Computed values

With r2SCAN meta-GGA, we obtain for Sn₂AuBa in C2/c an interband ε2 (0.5 eV) of 40, an interband ε2 (0.75 eV) of 29, an interband ε2 (1 eV) of 24, an interband ε2 (1.25 eV) of 24, an interband ε2 (1.5 eV) of 24 and an interband ε2 (2 eV) of 21.
With r2SCAN meta-GGA, we obtain for TaTi₃C₄ in Cmmm an interband ε2 (3 eV) of 18 and an interband ε2 (5 eV) of 11.